Compound	Space group	Functional	Ru orbital moment for magnetization along the c axis [μ_B]	m_orb(Ru) for M ∥ a [μ_B]
RuCr2Nb3	P4/mmm	r²SCAN with spin–orbit coupling	0.005	0.005